Calculated properties

crystal, space group, theory, elastic constant (C45) [GPa], elastic constant (C46) [GPa], elastic constant (C56) [GPa]
C14H18N2Ni2O14, "P-1, no. 2", r²SCAN+U+rVV10, 7.3, -5.6, -20.5